Calculations on GaO (Cmc2$_{1}$) with r2SCAN+rVV10 with independent particles and HSE06's gap, at long wavelengths yield a Δn(ω→0) in the IPA of 0.167 and an index of refraction n(λ → ∞) at the independent-particle level of 1.96.

Calculations on Ba$_{2}$Zn$_{2}$As$_{2}$O (C2/m) with r2SCAN with independent particles and r2SCAN's gap, at long wavelengths yield a Δn(ω→0) in the IPA of 0.297 and an index of refraction n(λ → ∞) at the independent-particle level of 2.97.

With r2SCAN with independent particles and HSE06's gap, at long wavelengths, we obtain for Ba$_{3}$Zr$_{2}$O$_{7}$ (I4/mmm) a Δn(ω→0) in the IPA of 0.030 and an index of refraction n(λ → ∞) at the independent-particle level of 2.00.